Formula; Theory; Hydrolysis energy (forming HF) [eV per H₂O]
rutile ZnF2; r2SCAN; 0.30